DFT results

r²SCAN predicts that tetragonal Cd7Ge (P4/mmm) has a unit-cell volume of 172.5 Å³, a number of formula units Z of 1 and a volume per atom of 21.56 Å³. PET-OMat-S (machine-learned potential) gives orthorhombic TiHfN (Cmmm) a cell volume of 167.4 Å³ and a number of atoms in the cell of 12. r²SCAN gives Pd5BH4 (C2/m) a cell volume (Z = 2) of 196.0 Å³ and a volume per atom of 9.800 Å³. HSEsol gives KAl3(SO4)2(OH)6 (R-3m) a conventional cell volume (hexagonal axes) of 714.5 Å³, a number of formula units Z of 3 and a volume per atom of 9.160 Å³. GGA-PBEsol gives NiMn (P-6m2) (remark: doubtful) a cell volume V of 20.53 Å³ and a number of formula units Z of 1. SevenNet-l3i5 (machine-learned potential) gives tetragonal NiCo2Pt12 (I4/m) a unit cell volume of 446.2 Å³, a number of formula units Z of 2 and a volume per atom of 14.87 Å³. r²SCAN predicts that monoclinic Sc2RbCl6 (C2/m) has a unit-cell volume (Z = 2) of 548.1 Å³. optPBE-vdW predicts that Nb2Mo5 (R-3m) has a unit cell volume (hexagonal axes) of 346.3 Å³ and a number of formula units Z of 3.